{"formula": "Mn3O2(SO4)", "sg": "R3", "xc": "r2SCAN+U", "unit-cell volume (hexagonal axes, 30 atoms) [Å³]": 439.5}
{"formula": "zinc-blende ZnTe", "xc": "GGA-PBEsol", "cell volume V [Å³]": 223.2, "number of atoms in the cell": 8}